DFT results

We ran r2SCAN on In6MgSc (space group P4/mmm) and found that its unscreened free-carrier plasma energy ħω_p is 6.53 eV, its unscreened plasma energy (minimum over polarisation directions) is 6.45 eV, its first (lowest) plasmon energy is 11.79 eV, its plasmonic FOM (−Re ε/Im ε) at 633 nm is 1.0, its total solar absorptance of an opaque surface is 21 % and its visible transmittance T_vis at a film thickness of 10 nm is 16 %.
We ran r2SCAN on Pt5Zn (space group Cmmm) and found that its unscreened free-carrier plasma energy ħω_p is 4.92 eV, its unscreened plasma energy (minimum over polarisation directions) is 4.05 eV, its plasmonic FOM (−Re ε/Im ε) at 633 nm is 0.63, its total solar absorptance of an opaque surface is 27 %, its visible transmittance T_vis at a film thickness of 10 nm is 16 % and its hyperbolic bandwidth is 0.00 eV.
When Zr2GeSiSe2 (space group P-4m2) is calculated with r2SCAN, the unscreened free-carrier plasma energy ħω_p is 2.01 eV, the unscreened plasma energy (minimum over polarisation directions) is 1.08 eV, the first (lowest) plasmon energy is 19.09 eV, the total solar absorptance of an opaque surface is 54 %, the visible transmittance T_vis at a film thickness of 10 nm is 30 % and the hyperbolic bandwidth is 0.19 eV.
We ran r2SCAN on Zr6CoNi (space group I4/mmm) and found that its unscreened free-carrier plasma energy ħω_p is 3.56 eV, its unscreened plasma energy (minimum over polarisation directions) is 2.95 eV, its first (lowest) plasmon energy is 16.82 eV, its plasmonic FOM (−Re ε/Im ε) at 633 nm is 0.34, its total solar absorptance of an opaque surface is 36 % and its visible transmittance T_vis at a film thickness of 10 nm is 22 %.
We ran r2SCAN on CdNi4Pu (space group F-43m) and found that its unscreened free-carrier plasma energy ħω_p is 2.16 eV, its first (lowest) plasmon energy is 9.60 eV, its plasmonic FOM (−Re ε/Im ε) at 633 nm is 0.16, its total solar absorptance of an opaque surface is 40 %, its visible transmittance T_vis at a film thickness of 10 nm is 24 % and its average imaginary part of the interband relative permittivity (800–2500 nm) is 50.
When IrNi2Mn (space group I-4m2) is calculated with r2SCAN, the unscreened free-carrier plasma energy ħω_p is 3.50 eV, the unscreened plasma energy (minimum over polarisation directions) is 2.71 eV, the first (lowest) plasmon energy is 23.11 eV, the plasmonic FOM (−Re ε/Im ε) at 633 nm is 0.00, the total solar absorptance of an opaque surface is 32 % and the visible transmittance T_vis at a film thickness of 10 nm is 12 %.
We ran r2SCAN on Mg6ZnGa (space group Amm2) and found that its unscreened free-carrier plasma energy ħω_p is 6.42 eV, its unscreened plasma energy (minimum over polarisation directions) is 6.31 eV, its first (lowest) plasmon energy is 11.75 eV, its plasmonic FOM (−Re ε/Im ε) at 633 nm is 1.9, its total solar absorptance of an opaque surface is 14 % and its visible transmittance T_vis at a film thickness of 10 nm is 16 %.
We ran r2SCAN on NbVNiIr (space group Pmmm) and found that its unscreened free-carrier plasma energy ħω_p is 5.05 eV, its unscreened plasma energy (minimum over polarisation directions) is 4.42 eV, its first (lowest) plasmon energy is 13.98 eV, its plasmonic FOM (−Re ε/Im ε) at 633 nm is 0.08, its total solar absorptance of an opaque surface is 35 % and its visible transmittance T_vis at a film thickness of 10 nm is 14 %.